Cd2SnHgS2Te2 (Cm, No. 8) was studied in BEEF-vdW, where its cell volume V equals 535.9 Å³ and its number of formula units Z equals 2.
Within PBEsol, CuAl4 (I4/mmm, No. 139) is found to have a cell volume V of 149.5 Å³ and a number of formula units Z of 2.
NiAu3 (P4/nmm, No. 129) was studied in r2SCAN, where its cell volume V (8 atoms) equals 126.5 Å³ and its volume per atom equals 15.81 Å³.
Within PET-OMat-S (machine-learned potential), TiIrSi2 (Pmmm) is found to have a cell volume V (4 atoms) of 55.50 Å³.
SrZnGa2Sn (Imm2, No. 44) was studied in SevenNet-l3i5 (machine-learned potential), where its cell volume V (Z = 2) equals 234.3 Å³ and its volume per atom equals 23.43 Å³.
Within PBE+D3(BJ), Ga3Te2Se (Cm, No. 8) is found to have a cell volume V of 673.0 Å³ and a number of formula units Z of 4.
AgZn2GaSe4 (I-42m, No. 121) was studied in r2SCAN, where its cell volume V equals 380.2 Å³, its number of formula units Z equals 2 and its volume per atom equals 23.76 Å³.
Within PET-OMAD-S (machine-learned potential), SrCa3Sb4N4 (Cm, No. 8) is found to have a cell volume V of 502.2 Å³, a number of formula units Z of 2 and a volume per atom of 20.92 Å³.